Calculated properties

Li on Sr's site in SrTiO3 (P4mm) was studied in DD-RSH-CAM (remark: By its imaginary polar vibration the perfect crystal would distort at 0 K, and these numbers are for the undistorted form), where its (+/-) CTL above the VBM equals 1.07 eV and its (+/-) CTL below the CBM equals 3.25 eV.
A neutral Sr-site vacancy (V(Sr)) in SrCaGe (Pnma, no. 62) (Sr-rich) was studied in DFT (r2SCAN), where its unrelaxed defect formation energy equals 3.47 eV and its total moment difference (final − initial) equals 0.0 Bohr magnetons.
Within mBEEF, Mg4Ru2IrAu (C2/m) is found to have a calculated bandgap energy of 0.00 eV.
Rb3Sc2NpTe6 (C2/m, no. 12) was studied in r2SCAN+rVV10, where its ΔE_hull equals 11 meV/atom, its cohesive energy equals 4.02 eV/atom, its density ρ equals 5.28 g/cm^3 and its formation energy with SOC equals -1.426 eV/atom.
MnGaGe (P4/nmm, no. 129) was studied in DFT (r2SCAN), where its shortest Ga–Ge bond length equals 2.50 Å and its shortest Mn–Ge bond length equals 2.61 Å.
Within r2SCAN+rVV10 shifted to the HSE06 gap, C15H6F4INO (P21) is found to have a long-wavelength limit of the optical refractive index n∞ of 1.87, an electronic dielectric constant of 3.49, a real part of the complex refractive index at 589 nm of 1.94, a Δn(λ → ∞) of 0.247, a double refraction for 589 nm light of 0.285 and a V-number of 15.
Ti2ZrMo2 (R-3m, no. 166) was studied in DFT (PBEsol), where its (ρλ)_ab equals 10.66 10⁻¹⁶ Ω m², its ρλ along the c-axis equals 6.451 10⁻¹⁶ Ω m², its Hill-averaged Poisson ratio equals 0.347, its speed of sound (longitudinal, polycrystalline) equals 5.456 km s⁻¹, its isotropic aggregate VS equals 2.639 km s⁻¹ and its Debye temperature from elastic wave velocities equals 344.5 K.
Mn3Cr3O8 (C2/m, no. 12) was studied in r2SCAN+U shifted to the HSE06 gap, where its calculated onset energy in excess of the band gap Eg equals 0.25 eV, its absorption threshold for vertical transitions at α = 10 μm⁻¹ equals 4.99 eV, its α_dir(589 nm) equals 0.00 per μm and its ideal solar conversion efficiency of a 0.5 micron thick PV cell without phonon-assisted absorption equals 6.6 %.
Within SevenNet-l3i5 (machine-learned potential), Sr2PtH4 (I4/mmm, no. 139) (-1% biaxial strain in the (001) plane) (remark: without LO-TO splitting) is found to have a maximum zone-center phonon frequency (no LO-TO splitting) of 1993 cm^-1.
NaAlAsH (P63mc, no. 186) was studied in DFT (r2SCAN), where its lowest optical phonon frequency at Γ (imaginary shown as negative) equals 60.07 cm^-1.
Within DFT (r2SCAN), Y3Si3O10F (P21/c, no. 14) is found to have a frequency of the strongest IR mode of 896 cm^-1, a highest infrared intensity among the vibrational modes of 964 km/mol, a total IR intensity of 12984 km/mol and a maximum polar-mode LO frequency ωLO of 1078 cm^-1.
Within PBE0, the Mg–Mg complex (Mg(Si)–Mg(Si)) in beta-Si3N4 (remark: the host may rearrange around Mg_Si–Mg_Si(-1)) is found to have a (-/2-) CTL above the VBM of 1.90 eV.
A Hg-on-Zn antisite (Hg(Zn)) in HgZn2Te3 (Cc, no. 9) (site 4a at 0.0 0.25 0.5, in the growth that favours it most) was studied in r2SCAN+rVV10 with HSE06 band edges, where its ΔHf (EF = E_VBM + Eg/2) equals 0.04 eV.
Rh3CuAl4 (Pmmm, no. 47) was studied in DFT (r2SCAN), where its Drude plasma energy ħΩ_p equals 4.79 eV, its Fermi velocity vF (rms) equals 5.52 ×10⁵ m/s, its ρ·λ equals 13.5 ×10⁻¹⁶ Ω m², its minimum plasma energy ħω_p equals 4.18 eV, its maximum Drude plasma frequency equals 5.28 eV and its resistivity–mean free path product along the best axis equals 10.7 ×10⁻¹⁶ Ω m².
Zr2MnRu (P4/mmm, no. 123) was studied in DFT (r2SCAN), where its Mn quadrupolar coupling constant CQ (absolute value) equals 5.19 MHz, its position of the highest-frequency peak in the manganese NQR spectrum equals 1.56 MHz, its principal EFG component Vzz at the Ru site equals -2.20 ×10²¹ V/m², its quadrupole asymmetry parameter for ruthenium equals 0.00, its Ru quadrupolar coupling constant CQ (absolute value) equals 24.5 MHz and its position of the highest-frequency peak in the ruthenium NQR spectrum equals 7.35 MHz.
Within DFT (LDA), BaWO4 (I41/amd, no. 141) is found to have an E − E(I41/a) of 57.44 meV/atom.